We ran PBEsol on CsCl-type ScPd and found that its unit-cell volume is 34.90 Å³ and its number of formula units Z is 1.

When Ir5CoNi2 [I4/mmm, No. 139] is calculated with PET-OMat-S (machine-learned potential), the unit-cell volume (Z = 2) is 213.6 Å³.

We ran SevenNet-l3i5 (machine-learned potential) on Sn2ScTaO6 [P4/mmm, No. 123] and found that its unit-cell volume (Z = 1) is 135.8 Å³.

When Rb2LiAlH6 [Fm-3m, No. 225] is calculated with PBEsol, the unit-cell volume is 506.8 Å³, the number of atoms in the cell is 40 and the volume per atom is 12.67 Å³.